{"formula": "trigonal NiPdPtTe6", "sg": "P312, no. 149", "xc": "SevenNet-0 (machine-learned potential)", "conventional cell volume (9 atoms) [Å³]": 228.0}
{"formula": "orthorhombic NO5Sc8", "sg": "Pmmm, no. 47", "xc": "r2SCAN", "conventional cell volume [Å³]": 180.0, "number of atoms in the cell": 14, "volume per atom [Å³]": 12.86}